DFT results

- platinum monosulfide, thin (101)-oriented layer, about 9 Å thick, with selenium in place of the outermost sulfur: PBEsol electron affinity (EA) 5.0 eV
- Sn$_{2}$Ge$_{4}$Se$_{3}$Te$_{3}$ [No. 8], (010)-oriented surface, d$_{slab}$ = 18.8 Å: PBEsol surface electron affinity (EA) 4.2 eV